Within GGA-PBEsol, an Y$_3$C$_2$(11$\bar{2}$0) slab in P$\bar{3}$m1 (slab thickness = 3.6 Å) (remark: doubtful: the cell may not be fully relaxed) is found to have a surface energy σ of 1.34 J/m^2.

a SrCu$_2$O$_2$(100) slab in I4$_1$/amd was studied in r²SCAN (remark: may be polar), where its surface energy σ equals 0.96 J/m^2.

Within r²SCAN, a Ti$_3$GeO$_8$(20$\bar{1}$) slab in P2/m is found to have a surface energy σ of 0.83 J/m^2.

an O3-NaCoO$_2$(11$\bar{2}$0) slab (slab thickness = 8.7 Å) was studied in r²SCAN (remark: doubtful: the run may have ended in a false, metastable or unconverged electronic or spin state), where its surface energy σ equals 1.89 J/m^2.

Within PET-OMAD-S (machine-learned potential), a Mg$_2$RuGa(10$\bar{1}$0) slab in P6$_3$/mmc (slab thickness = 7.5 Å) is found to have a surface energy σ of 1.52 J/m^2.

Within r²SCAN+rVV10, a Ba$_2$YAg$_5$S$_6$(001) slab in C2/m (remark: may be polar) is found to have a surface energy σ of 0.81 J/m^2.

Within r²SCAN, the (110) surface of Ta5GeB2 in I4/mcm is found to have a surface energy σ of 3.14 J/m^2.

Within r²SCAN, a Rb$_2$LiIrH$_6$(11$\bar{2}$0) slab in P$\bar{3}$m1 (slab thickness = 5.9 Å) is found to have a surface energy σ of 0.33 J/m^2.

Within r²SCAN, a NdZnSn(10$\bar{1}$4) slab in P6$_3$/mmc (Zn-terminated, with Sn beneath) is found to have a surface energy σ of 1.10 J/m^2.

Within r²SCAN+D4, a TiS$_3$(10$\bar{1}$) slab in P2$_1$/m is found to have a surface energy σ of 0.33 J/m^2.

Within r²SCAN, a Cd$_3$Te$_2$S(22$\bar{1}$) slab in Cc is found to have a surface energy σ of 0.40 J/m^2.

a Cu$_2$Te$_3$(112) slab in C2/m was studied in r²SCAN+rVV10, where its surface energy σ equals 0.39 J/m^2.